{"compound": "Sc4FeIn3", "space_group": "P4/mmm", "method": "DFT-PBEsol", "total magnetic moment [μB per formula unit]": 0.46}